Calculated properties

Within PBEsol, Rb2CrCl2Br2 (I4/mmm) is found to have a unit-cell volume (Z = 2) of 409.5 Å³. Cs2SnI6 (Fm-3m) was studied in vdW-DF3-opt2, where its unit cell volume equals 1543 Å³ and its number of formula units Z equals 4.